Simulation summary

Within DFT (r2SCAN), Li4Ta3NbO12 (space group R3) is found to have a Frohlich mass (hole) of 4.1 m_e and a Frohlich mass (electron) of 2.0 m_e.

ordered Cd0.2Zn0.8Se0.8S0.2 (space group Imm2) was studied in DFT (r2SCAN), where its Frohlich mass (hole) equals 0.66 m_e and its Frohlich mass (electron) equals 0.13 m_e.

Within DFT (r2SCAN), Cu2CdSiTeS3 (space group Cm) is found to have a Frohlich mass (hole) of 1.0 m_e and a Frohlich mass (electron) of 0.20 m_e.

Within DFT (r2SCAN), FeSi4P4 (space group P1) is found to have a Frohlich mass (hole) of 2.3 m_e and a Frohlich mass (electron) of 0.64 m_e.

β-magnesium molybdate was studied in DFT (r2SCAN), where its Frohlich mass (hole) equals 3.8 m_e and its Frohlich mass (electron) equals 4.0 m_e.